| crystal | space group | method | remark | result |
|---|---|---|---|---|
| IrZr$_{2}$ | I4/mmm | HSE | - | cell volume V (Z = 2) 114.7 Å³ |
| Ta$_{4}$Zr$_{4}$SiGe$_{3}$ | Amm2 | GGA-PBEsol | - | cell volume V 434.1 Å³; number of atoms in the cell 24 |
| OsLaRa$_{2}$O$_{6}$ | Fm-3m | HSE | not the ground state | cell volume V 646.3 Å³; number of atoms in the cell 40 |
| GaAgV | P4/nmm | HSE | - | cell volume V (Z = 2) 91.52 Å³ |
| AlLi$_{6}$Sb$_{3}$ | Imm2 | r²SCAN+rVV10 | - | cell volume V 411.4 Å³; number of atoms in the cell 20 |
| Fe$_{3}$Y | R-3m | revPBE+D3 | - | cell volume V (hexagonal axes) 522.7 Å³; number of formula units Z 9; volume per atom 14.52 Å³ |
| Bi$_{3}$Mg$_{4}$Ba$_{2}$As | Cm | PET-OMAD-S (machine-learned potential) | - | cell volume V 632.4 Å³; number of atoms in the cell 20; volume per atom 31.62 Å³ |
| In$_{2}$Nb$_{2}$C | P-3m1 | r²SCAN+rVV10 | - | cell volume V 86.60 Å³; number of atoms in the cell 5 |
| Y$_{2}$La$_{2}$Si$_{3}$ | P-6m2 | LDA | - | cell volume V 208.8 Å³; number of atoms in the cell 7 |
| Hf$_{3}$Mg$_{2}$ | P-3m1 | GGA-PBEsol | - | cell volume V 109.5 Å³; number of atoms in the cell 5 |
| pyrite-type MgSe$_{2}$ | - | r²SCAN | - | cell volume V (12 atoms) 270.0 Å³; volume per atom 22.50 Å³ |
| AgFe$_{4}$Hf | F-43m | HSE | - | cell volume V 356.1 Å³; number of formula units Z 4; volume per atom 14.84 Å³ |
| Au$_{2}$Be | I4/mmm | GGA-PBEsol | - | cell volume V (6 atoms) 84.03 Å³ |
| Pd$_{5}$Ti$_{3}$ | P4/mmm | r²SCAN | - | cell volume V (Z = 1) 122.8 Å³; volume per atom 15.35 Å³ |
| manganese indium chromium selenide (MnInCr4Se8) | F-43m, no. 216 | r²SCAN | - | cell volume V 1259 Å³; number of formula units Z 4 |
| WCaO$_{3}$ | Pm-3m | PET-OMat-S (machine-learned potential) | - | cell volume V 67.50 Å³; number of atoms in the cell 5 |